With r2SCAN+rVV10, harmonic, we obtain for In2Al2Si3O10 [Fdd2] a lowest zone-center optical phonon frequency from r2SCAN (imaginary modes shown as negative) of 41 cm^-1, a highest Γ-point phonon frequency without LO-TO splitting (r2SCAN) of 1096 cm^-1, a minimum r2SCAN phonon frequency at cell-doubling zone-boundary points (negative if imaginary) of 13 cm^-1, a most negative vibrational frequency with the r2SCAN meta-GGA (0 if all frequencies are real) of 0 cm^-1, a r²SCAN maximum phonon frequency ω_max of 1123 cm^-1 and a mean vibrational frequency from the r²SCAN functional of 466 cm^-1.

With HSE06, we obtain for tetragonal LiSrSeF [P4/nmm, no. 129] a magnetic moment per atom of 0.00 μ_B/atom.

With r2SCAN, we obtain for monoclinic Li2PtO3 [C2/m, no. 12] a magnetic moment per atom of 0.00 μ_B/atom.

Calculations on K2Co(HPO3)2·2H2O [C2/m] with r2SCAN yield a calculated minimum direct band gap of 1.88 eV.

With PBE, we obtain for cubic ScMnCo4 [F-43m, no. 216] a D_calc of 7.14 g cm⁻³, a ΔE vs. competing phases of 4 meV atom⁻¹, an E_coh of 4.86 eV per atom and an electronic DOS g(EF) of 1.21 per eV per atom.

With GLLB-SC, we obtain for orthorhombic Sr2BiTe2 [Pmn21, no. 31] a calculated GLLB-SC direct–fundamental gap difference of 0.00 eV.

Calculations on an ultrathin sheet of orthorhombic GeS [Pnma, no. 62] (number of layers: 4) with rev-vdW-DF2 (remark: doubtful) yield an energy of cleavage of 0.50 J/m^2.

Calculations on tetragonal K3W5O15 [P4/mbm, no. 127] with r2SCAN yield a formation energy of -2.37 eV per atom.

Calculations on trigonal SrEu2Cl6 [P-3m1, no. 164] with r2SCAN (remark: the magnetic order is undecided) yield a magnetic moment per atom of 1.56 μ_B/atom.

Calculations on monoclinic PbSnI4 [P21/m, no. 11] with r2SCAN yield an electron density-of-states effective mass of 1.65 m₀, a minimum directional electron effective mass of 0.12 m₀, a maximum directional electron effective mass of 4.38 m₀, a vertical energy gap from the conduction band edge to the next band up of 0.00 eV, a m*_DOS,h of 2.16 m₀ and a smallest principal effective mass of holes of 0.27 m₀.

Calculations on Ti2InGe [P63/mmc] with PBEsol yield a minimum optical phonon frequency ω_min at the Γ point (imaginary modes negative) of 69.13 cm^-1, a phonon-limited basal-plane resistivity at 300 K of 39.74 μΩ-cm, a ρc (phonon-limited, 300 K) of 72.28 μΩ-cm, an electron-phonon coupling constant λ of 0.312 and an average distance an electron travels between collisions at 300 K of 4.632 nm.

Calculations on rhombohedral Si5Sn [R32, no. 155] with PET-MAD-S 1.6 (machine-learned potential) yield a formation energy of 0.64 eV per atom.

Calculations on trigonal HfW3Al2C2 [P3m1, no. 156] with PBEsol yield a resistivity ρ at 300 K of 27.9 μΩ-cm.

With PET-OMAD-S (machine-learned potential), we obtain for MgCdS2 [P-4m2] (+1% biaxial strain in the (001) plane) a mean atomic volume of 23.7 Å3/atom.

Calculations on orthorhombic Zr3Co [Cmcm, no. 63] with r2SCAN yield a maximum on-site magnetic moment of 0.86 Bohr magnetons, a magnetization of 0.00 T, a spin polarization ratio at the Fermi energy (absolute value) of 0.0 % and a lowest energy among non-FM spin configurations, referenced to FM of -14 meV per magnetic atom.

With r2SCAN, we obtain for rhombohedral RbIO3 [R3m, no. 160] a clamped-ion permittivity ε∞ computed with the r2SCAN functional of 3.31.

Calculations on vacancy-ordered double perovskite Cs2SnCl6 [Fm-3m] (+0.5% biaxial strain in the (001) plane) with AM05 (remark: doubtful) yield a reciprocal of the direction-averaged inverse hole effective mass of 2.127 m₀.

With r2SCAN, we obtain for tetragonal InGa2P3 [I-4m2, no. 119] (lattice fixed to that of InAl2P3) a CBM effective mass of 0.14 m₀.

With r2SCAN, we obtain for cubic CdSe [F-43m, no. 216] a D_calc of 5.51 g cm⁻³ and an E_coh of 2.56 eV per atom. When it is measured, the density is 5.66 g/cm³ (zinc blende). When CdSe (P63mc) is measured, the cohesive energy is 2.46 eV per atom (Born-Haber cycle).

Calculations on zircon (ZrSiO4) with r2SCAN yield a formation energy of -3.42 eV per atom. Experiment gives it a formation enthalpy of -2023.8 kJ/mol (zircon, 298 K).

With PBEsol, we obtain for ScInN2 [R-3m] a minimum optical phonon frequency ω_min at the Γ point (imaginary modes negative) of 133.2 cm^-1, an ε∞ (isotropic average) of 9.088, an average lattice thermal conductivity at 300 K of 11.92 W m-1 K-1, a κ_lat ⊥ c at 300 K of 12.46 W m-1 K-1, a c-axis κ_lat at 300 K of 10.83 W m-1 K-1 and an average κL at 300 K (isotopically pure) of 11.93 W m-1 K-1.

With HSE06@PBE, we obtain for a (010)-oriented surface of monoclinic ordered Na0.5Li0.5S [C2/m, no. 12] (t_film = 9.2 Å) a conduction band minimum below the vacuum level of 3.15 eV.

Calculations on rhombohedral Pb3(AsO4)2 [R-3m, no. 166] with PBE yield a D_calc of 7.58 g cm⁻³, a ΔE vs. competing phases of 45 meV atom⁻¹ and an E_coh of 4.33 eV per atom. In experiments on Pb3(AsO4)2 (phase not stated), the density is 7.8 g/cm³ (given as specific gravity).

With PBEsol, we obtain for tetragonal TaMo [P4/nmm, no. 129] a ρλ perpendicular to the c-axis of 6.780 10⁻¹⁶ Ω m² and a ρλ along the c-axis of 7.838 10⁻¹⁶ Ω m².